r2SCAN+rVV10 run on Pnma Ca2Si(001) on P4/nmm Bi2OS2(001) finished: interfacial work of separation = 1.08 J m-2, shortest interatomic distance across the interface = 2.22 Å
r2SCAN+rVV10 run on Bi(0001) on BaF2(110) (fluorite structure) (remark: this method failed a lab check: a work of adhesion's change between two substrates) finished: interfacial work of separation = 0.20 J m-2, work of adhesion (limited to the metal's work of cohesion) = 0.20 J m-2, wetting angle = 112 degrees